Calculated properties

r2SCAN+rVV10 gives Ba2GdInSe5 (Cmc2_1, No. 36) a 1D u_rms(Ba) at 0 K of 0.041 Å, a 1D u_rms(Gd) at 0 K of 0.036 Å, a 1D u_rms(In) at 0 K of 0.042 Å and a 1D u_rms(Se) at 0 K of 0.045 Å.
rev-vdW-DF2 gives ordered GaSe0.5S0.5 (R3m, No. 160) a volume of 23 Å³ per atom.
r²SCAN predicts that In3Al2N2As3 (R3m, No. 160) (+2.4% (0001) biaxial strain) has an out-of-plane strain normal to (0001) of -1.382 %.
r²SCAN predicts that FeGe2 (I4/mcm) has a magnetization M of 0.0 Bohr magnetons per atom.